Computed values

Q: What does optB86b-vdW give for tetragonal LaB<sub>4</sub> (lanthanum tetraboride) in P4/mbm?
A: The volume of the conventional unit cell is 222.6 Å³ and the number of atoms in the cell is 20.

Q: What does PBEsol give for tetragonal In<sub>3</sub>P<sub>2</sub>As in I-4m2?
A: The conventional cell volume is 314.0 Å³, the number of atoms in the cell is 12 and the volume per atom is 26.17 Å³.

Task: estimate the PET-OMAD-S (machine-learned potential) result for anti-CdI2-type tantalum hemicarbide.
Answer: unit cell volume (Z = 1) 40.76 Å³

Q: What does MACE-MPA-0 (machine-learned potential) give for rhombohedral YInO<sub>3</sub> (yttrium indium oxide) in R32?
A: The cell volume (hexagonal axes, Z = 6) is 426.0 Å³.

Task: estimate the r²SCAN result for MoB3 in R-3m.
Answer: unit-cell volume (hexagonal axes) 203.3 Å³ and number of atoms in the cell 24

Task: estimate the PET-OMat-S (machine-learned potential) result for rhombohedral ordered PbGe<sub>0.5</sub>Si<sub>0.5</sub> in R3m.
Answer: conventional cell volume (hexagonal axes, 12 atoms) 387.5 Å³

Task: estimate the PBEsol result for B2 TiFe.
Answer: unit-cell volume (Z = 1) 24.70 Å³ and volume per atom 12.35 Å³

Q: What does PBEsol give for tetragonal Sc<sub>2</sub>GaN<sub>3</sub> in I4/mmm?
A: The volume of the conventional unit cell is 128.0 Å³ and the number of atoms in the cell is 12.

Task: estimate the PBEsol result for tetragonal Cs<sub>2</sub>PbGeIBr<sub>5</sub> in I4mm.
Answer: volume of the conventional unit cell 753.7 Å³, number of formula units Z 2 and volume per atom 37.69 Å³

Q: What does r²SCAN give for tetragonal ScCo<sub>4</sub>Ge<sub>2</sub> in P4<sub>2</sub>/mnm?
A: The conventional cell volume is 187.2 Å³ and the number of formula units Z is 2.

Task: estimate the LDA result for tetragonal SnGe<sub>3</sub> in P-4m2.
Answer: cell volume V 98.07 Å³ and number of formula units Z 1

Task: estimate the PBEsol result for trigonal TiNbMoN<sub>3</sub> in P3m1.
Answer: cell volume (6 atoms) 59.26 Å³ and volume per atom 9.877 Å³

Task: estimate the PBEsol result for CaWO4 in I41/a.
Answer: volume of the unit cell 307.0 Å³ and number of formula units Z 4

Task: estimate the r2SCAN+rVV10 result for hexagonal Ba<sub>6</sub>GaSb<sub>2</sub> in P-62m.
Answer: unit cell volume 373.7 Å³ and number of atoms in the cell 9

Q: What does r2SCAN+D3(BJ) give for monoclinic Bi<sub>3</sub>SbS<sub>2</sub>Te<sub>4</sub> in Cm?
A: The volume of the conventional unit cell (20 atoms) is 626.0 Å³ and the volume per atom is 31.30 Å³.

Q: What does r2SCAN+rVV10 give for triclinic Ag<sub>2</sub>Ge<sub>2</sub>RuS<sub>5</sub> in P1?
A: The volume of the unit cell is 1590 Å³ and the number of atoms in the cell is 80.